Computed values

Q: What does DFT-LDA give for AlH3 (R-3c, No. 167) (at 1.5 GPa)?
A: The min. optical phonon freq. at Γ (imag. as negative) is 285.0 1/cm, the mean coefficient of linear thermal expansion at T = 300 K is 6.914 ppm/°C, the linear thermal expansion coefficient perpendicular to the c axis at 300 K is 8.332 ppm/°C, the CTE ∥ c at 300 K is 4.079 ppm/°C, the mean Gruneisen parameter ⟨γ⟩ (300 K) is 0.466 and the Cp(300 K) is 38.956 J/(mol K).
As measured, AlH3 (hexagonal, R-3c) at ambient pressure has a heat capacity of 9.61 cal/(mol K) (298.15 K, calorimetry).

Q: What does DFT (PBEsol) give for BaAuSb (P63/mmc, No. 194)?
A: The min. optical phonon freq. at Γ (imag. as negative) is 45.15 1/cm, the mean coefficient of linear thermal expansion at T = 300 K is 14.42 ppm/°C, the linear thermal expansion coefficient perpendicular to the c axis at 300 K is 11.89 ppm/°C, the CTE ∥ c at 300 K is 19.46 ppm/°C, the mean Gruneisen parameter ⟨γ⟩ (300 K) is 1.524 and the Cp(300 K) is 75.00 J/(mol K).